{"compound": "baddeleyite (ZrO2)", "system": "Ti_Zr-N_O associate", "method": "HSE", "remark": "N_O–Ti_Zr(+5) may not be converged", "total magnetisation (charge state +5) [Bohr magnetons]": 0}
{"compound": "HfO2", "space_group": "Pca2_1", "system": "V_Hf defect", "method": "HSE", "remark": "v_Hf(0) can rearrange into a lower defect; the host may rearrange around v_Hf(0); v_Hf can rearrange into a lower defect", "total magnetisation (charge state 0) [Bohr magnetons]": 0}
{"compound": "zinc-blende InP", "system": "Mg_In defect", "method": "HSE", "total magnetisation (charge state -1) [Bohr magnetons]": 0}
{"compound": "anatase TiO2", "space_group": "I4_1/amd", "system": "N_O-N_O associate", "method": "HSE", "remark": "N_O–N_O(+8) has rearranged away from the named sites; N_O–N_O(+8) may not be converged; a level of N_O–N_O may be missing", "total magnetisation (charge state +8) [Bohr magnetons]": 0}
{"compound": "β-Ga2O3", "space_group": "C2/m", "system": "Be on Ga's site next to N on O's site", "method": "HSE", "remark": "Be_Ga–N_O(+2) has rearranged away from the named sites; the host may rearrange around Be_Ga–N_O(+2); another spin is within 0.1 eV", "total magnetisation (charge state +2) [Bohr magnetons]": 2}
{"compound": "rhombohedral LaAlO3", "space_group": "R-3c", "system": "N_O-Hf_Al associate", "method": "HSE", "remark": "Hf_Al–N_O(+5) is lower with its parts further apart; Hf_Al–N_O(+5) may not be converged", "total magnetisation (charge state +5) [Bohr magnetons]": 1}